Y4In2O [No. 139] / r2SCAN / total spin moment 0.00 μB per formula unit